Simulation summary

With r2SCAN + spin-orbit coupling, we obtain for electrons in the conduction band of orthorhombic ZnV2O6 (zinc metavanadate) [Pbcn] a maximum power factor divided by relaxation time at 300 K of 7.5 ×10¹⁰ W/(m K² s), a maximum power factor divided by relaxation time at 600 K of 12 ×10¹⁰ W/(m K² s) and a maximum power factor divided by relaxation time at 900 K of 12 ×10¹⁰ W/(m K² s).